DFT results

r2SCAN meta-GGA predicts that Mn5Ga2B2 (space group Cmce) has a shortest B–B distance of 1.81 angstrom, a nearest-neighbour Mn–B distance of 2.17 angstrom and a nearest-neighbour Mn–Ga distance of 2.58 angstrom.

r2SCAN meta-GGA gives YSc3Zn8 (space group P3m1) an Y 4d partial density of states at the Fermi level per eV per Y atom of 1.29, a Sc 3d partial density of states at the Fermi level per eV per Sc atom of 1.60 and a Zn 3d partial density of states at the Fermi level per eV per Zn atom of 0.016.

r2SCAN meta-GGA predicts that vanadium substituting for silicon in monoclinic Cu2SiS3 (25% V) has a total magnetic moment per cell of 1 μB and a maximum spin magnetic moment on a single atom of 1.312 μB.

r2SCAN meta-GGA gives the (100) ordered Mg0.25Zn0.75Se surface (space group P-43m) (terminated by a half layer of Zn, with 2 Se beneath) a γ_surf of 0.56 J m-2.

r2SCAN meta-GGA predicts that Na2PdO3 (space group C2/m) has an elastic constant C11 of 218 GPa, an elastic constant C12 of 67.2 GPa, an elastic constant C13 of 59.5 GPa, an elastic constant C22 of 219 GPa, an elastic constant C23 of 59.8 GPa and an elastic constant C33 of 163 GPa.

r2SCAN+rVV10 gives C22H16Cl4CuS18 (space group P-1) a Cl 3p PDOS per atom integrated over occupied states of 5.6 and a band center ε_3p − E_VBM of occupied Cl states of -2.04 eV.

r2SCAN meta-GGA gives BaVOF5 (space group Pbcm) a nearest-neighbour V–O distance of 1.57 angstrom, a nearest-neighbour V–F distance of 1.84 angstrom and a nearest-neighbour Ba–F distance of 2.56 angstrom.

r2SCAN+U predicts that MnFeO(BO3) (space group Pnma) has an energy above the hull (EAH) of 10 meV atom⁻¹ and a crystal density of 4.32 g/cm^3.